Computed values

formula & symmetry & case & functional & remark & result \\
\hline
Hf$_2$Ti$_2$BiSb (100) & I4mm, No. 107 & t$_{film}$ = 7.9 Å & DFT (r2SCAN) & - & surface energy 1.6 J/m² \\
La$_2$AgGaSe$_5$ & Cmc2$_1$, No. 36 & at T = 300 K & r2SCAN+rVV10 & - & lattice thermal conductivity 0.83 W/(m K); isotopically pure lattice thermal conductivity 0.84 W/(m K); lattice thermal conductivity in 100 nm grains 0.67 W/(m K); lattice thermal diffusivity 0.52 mm²/s; isochoric heat capacity 1.62 MJ/(m³ K); heat capacity weighted anharmonic linewidth percent of frequency 4.4 \\
AlLaTiO$_x$ glass (Al:La:Ti = 76:16:8) & - & - & r2SCAN+rVV10 & a learned potential made the glass & harmonic heat capacity (500 K) 0.760 J/(g K); harmonic heat capacity (600 K) 0.796 J/(g K) \\
LiMnPO4 & Pnma & - & r2SCAN+U & - & rms displacement along one axis at 0 K (Li) 0.097 Å; rms displacement along one axis at 0 K (Mn) 0.044 Å; rms displacement along one axis at 0 K (P) 0.041 Å; rms displacement along one axis at 0 K (O) 0.058 Å \\
HfZr$_2$N$_4$ & Cmcm, No. 63 & - & DFT (r2SCAN) & - & electronic permittivity by r2SCAN 11.10 \\
MgPt5Bi & P4/mmm & - & DFT (r2SCAN) & - & bulk modulus 170 GPa \\
rhombohedral LaAlO3 & R-3c & F on O's site next to N on O's site & DFT (r2SCAN) & the host may rearrange around F_O–N_O(+3); the host may rearrange around N_O(+2) & binding energy (positive if they attract) (F_O(+1) + N_O(+2) → F_O–N_O(+3)) -0.17 eV \\
L21 Pd$_2$ZrIn & - & - & DFT (r2SCAN) & - & formation energy -0.8 eV per atom \\
Ho$_2$HgO$_4$ & C2/m, No. 12 & - & DFT (r2SCAN) & - & strongest infrared line 294 cm-1; strongest infrared line's intensity 1017 km/mol; total infrared intensity 4663 km/mol; highest polar longitudinal frequency 723 cm-1 \\
CuAl$_2$Se$_4$ & I-42m, No. 121 & - & rMS-RPBEl & - & calculated band gap 0.0 eV \\
BaIrAgGa$_2$ & P4/mmm, No. 123 & - & DFT (r2SCAN) & - & states at the Fermi level 0.28 per eV per atom \\
NiAl$_2$S$_4$ & Imma, No. 74 & - & DFT (r2SCAN) & - & shear modulus 38.1 GPa; Young's modulus 100 GPa; Poisson ratio 0.32; density 3.27 g/cm³; hydrostatic bulk modulus 91.2 GPa; universal anisotropy index 1.3 \\